Mo2VN3 (space group Cmc21) by PBEsol → unit cell volume 224.5 Å³, number of atoms in the cell 24
Mg₁₄AgGa (space group Amm2, No. 38) by r²SCAN → unit cell volume 687.0 Å³, number of atoms in the cell 32
CaRu₂Ge₂ (space group P4/nmm, No. 129) by r²SCAN → unit cell volume (Z = 4) 359.6 Å³, volume per atom 17.98 Å³
Fe₅Ni (space group P4/mmm, No. 123) by PET-OMat-S (machine-learned potential) (remark: not the ground state) → unit cell volume (Z = 1) 69.36 Å³
MgCdW₂O₈ (space group P2, No. 3) by PET-OMat-S (machine-learned potential) → unit cell volume 148.6 Å³, number of formula units Z 1
UIr₂Si₂ (space group P4/nmm, No. 129) by MACE-MPA-0 (machine-learned potential) (remark: not the ground state) → unit cell volume 167.9 Å³, number of formula units Z 2
CsErS₂ (space group R3̄m, No. 166) by r²SCAN → unit cell volume (hexagonal axes) 344.1 Å³, number of atoms in the cell 12
CoRhZrTe₆ (space group P3̄1m, No. 162) by r2SCAN+rVV10 → unit cell volume 1379 Å³, number of atoms in the cell 54
Zr₂Ga (space group I4/mcm, No. 140) by LDA → unit cell volume 230.5 Å³, number of formula units Z 4
Ga₃AlO₆ (space group Cm, No. 8) by SevenNet-l3i5 (machine-learned potential) → unit cell volume 211.3 Å³, number of formula units Z 2
Hf4PdPtNi2Si4 (space group Pm) by PBEsol → unit cell volume (12 atoms) 203.7 Å³
Li₃Ir₂In₃ (space group R3m, No. 160) by r2SCAN+rVV10 → unit cell volume (hexagonal axes, 24 atoms) 388.3 Å³
YScO₂ (space group R3̄m, No. 166) by r²SCAN → unit cell volume (hexagonal axes, Z = 3) 200.5 Å³
A15 V3Sb (space group Pm-3n) by PET-OMat-S (machine-learned potential) → unit cell volume 120.1 Å³, number of formula units Z 2
spinel NiCo₂O₄ (space group Fd3̄m, No. 227) by PBEsol → unit cell volume (Z = 8) 506.1 Å³, volume per atom 9.038 Å³
KAuO₂ (space group C2/m, No. 12) by PBEsol → unit cell volume (8 atoms) 132.9 Å³
Pd₂ZrGa (space group Fm3̄m, No. 225) by MACE-MPA-0 (a learned potential that was trained on PBE), at its own relaxed structure and not DFT's → unit cell volume 269.8 Å³, number of formula units Z 4
ScFeC (space group C2/m) by r²SCAN → unit cell volume (Z = 4) 139.9 Å³
cubic perovskite TlMnCl₃ by revPBE → unit cell volume 135.2 Å³, number of formula units Z 1
Ti4GeSiC2 (space group P-6m2) by r²SCAN → unit cell volume 104.6 Å³, number of formula units Z 1, volume per atom 13.08 Å³
KP₃O₈ (space group P3̄, No. 147) by r²SCAN → unit cell volume 148.4 Å³, number of formula units Z 1
Cu₂ZnSiSSe₃ (space group Cc, No. 9) by PBEsol → unit cell volume 640.0 Å³, number of atoms in the cell 32
Sn4BiSb (space group Pmmm) by r2SCAN+rVV10 → unit cell volume (Z = 1) 170.8 Å³, volume per atom 28.46 Å³
RbAuC₂ (space group P4/mmm, No. 123) by PBEsol+D3 → unit cell volume (4 atoms) 99.99 Å³